Simulation summary

MgMo2Si2 in P4/mbm, #127 was studied in r2SCAN meta-GGA, where its avg. Im ε_inter for λ from 800 to 2500 nm equals 8.0.

Ca3Ga4O9 in Cmm2, #35 was studied in r²SCAN+rVV10, where its net magnetization equals 0.00 μB per atom.